According to Meep, on r²SCAN+rVV10, SnZrTe (space group P4/nmm) has a wire grid's extinction ratio at 365 nm of 44.8 dB and a wire grid's transmittance at 365 nm of 61 %.